- tetragonal SrMoO4(001) covered by tetragonal Hf5Te4(110): r2SCAN+rVV10 (remark: this method failed a lab check: work of separation) W_sep 0.87 J m-2
- I4/mmm TiAl3(001) on Pnma BaCu2Se2(100): r2SCAN+rVV10 (remark: this method failed a lab check: work of separation) W_sep 2.48 J m-2
- Ba2GaSbS5 (Pnma), at 300 K: r2SCAN+rVV10 cubic anharmonic force as a percentage of the harmonic force at classical thermal displacements 20, percent of heat-carrying phonon scattering due to four-phonon processes 5, percentage of κ_lat carried by phonon coherences 10
- MgZn2S3 (Imm2): r²SCAN electron polaron coupling constant α 0.657, conduction-band polaron binding energy 30 meV, electron-polaron mass m_pol 0.25 m_e, hole Fröhlich coupling constant 1.43, hole polaron binding energy 66 meV, polaron mass for holes 1.3 m_e
- AlNbO4 (Pnc2): HSE electronic contribution to the dielectric constant 4.42, RI 2.10, birefringence Δn 0.128, reflectance in the transparent region below the gap 0.126, electronic polarizability 7.70 Å³ per formula unit
- RaNbF6 (C2/m): r²SCAN volume 16.0 Å^3/atom
- ThCr2Si2-type BaPd2As2 (I4/mmm): SCAN volume 22.1 Å^3/atom
- Ca3SbBO3 (P63/mmc), Sb on O's site: r2SCAN with HSE06 band edges (remark: further charges may be stable) ZPL position for hole capture by a center of charge -1 1.99 eV, relaxation energy for hole capture in charge state -1 0.60 eV, average vibrational quantum for hole capture by a center of charge -1 40 meV, lower-bound Huang-Rhys factor for capture of a hole by the defect with charge -1 15.3, peak photon energy emitted if hole capture by the -1 charge state is radiative 1.39 eV
- K2C3O5N4 (P2_1/c): r²SCAN ΔE_hull 609 meV/atom, E_coh 4.67 eV/atom, theoretical density 2.24 g cm⁻³
- Pd6BiSe2 (I4mm): r²SCAN distance between the nearest palladium and selenium atoms 2.41 Å, distance between the nearest palladium and bismuth atoms 2.89 Å
- LaMg3As3 (P63/mmc), holes: r2SCAN with spin–orbit coupling (remark: The undoped crystal's own electrons and holes change the coefficient by 10 μV/K or more up to 10¹⁸ per cm³ at 900 K, and the second set's often at heavier doping and lower temperature too. Those values hang on the gap, and on giving electrons and holes the same relaxation time. r2SCAN usually makes a gap too narrow. HSE06 gives these bands a gap of 1.20 eV) thermopower S with 1e+18 carriers/cm³ at 900 K 247 μV K⁻¹, thermopower S with 1e+19 carriers/cm³ at 900 K 510 μV K⁻¹, thermopower S with 1e+20 carriers/cm³ at 900 K 326 μV K⁻¹, thermopower S with 1e+21 carriers/cm³ at 900 K 164 μV K⁻¹
- thallium tin trichloride (R-3): r2SCAN+rVV10 electron effective mass 1.10 m_e
- K3Ce2NpSe6 (C2/m): r2SCAN+rVV10 Bader partial charge averaged over K sites 0.80 e, Bader partial charge averaged over Ce sites 1.81 e, Bader partial charge averaged over Np sites 1.82 e, Bader partial charge averaged over Se sites -1.30 e
- Ca3ZnGa2 (P4/mmm): r²SCAN real part ε_1 of the complex permittivity for 633 nm light -8.4, ε_2 at 633 nm 9.1
- RbKCuF6 (P312): r2SCAN shifted to the HSE06 gap calculated onset–gap separation (E_onset − E_gap) 0.01 eV, threshold energy for direct absorption of 10 per micrometer 3.62 eV, coefficient of direct absorption for 589 nm light 5.2 per μm, photovoltaic efficiency limit of a 0.5 μm film from direct optical transitions 7.2 %
- InAl5P2As4 (P3m1), at 0.5 gigapascals: HSE change in cell volume -0.638 %